crystal; symmetry; theory; remark; result
Co3VSe4; No. 160; r²SCAN; has imaginary modes; "most imaginary phonon frequency -17 cm-1; highest phonon frequency 353 cm-1; highest longitudinal phonon frequency at gamma 339 cm-1"
MgHfSe3; No. 36; r2SCAN+rVV10; has imaginary modes; "most imaginary phonon frequency -10 cm-1; highest phonon frequency 297 cm-1; highest longitudinal phonon frequency at gamma 297 cm-1"
As2TeSe2; R3m; r2SCAN+rVV10; has imaginary modes; "most imaginary phonon frequency -32 cm-1; highest phonon frequency 236 cm-1"
Li10N3Br; No. 187; r²SCAN; has imaginary modes; "most imaginary phonon frequency -18 cm-1; highest phonon frequency 749 cm-1; highest longitudinal phonon frequency at gamma 749 cm-1"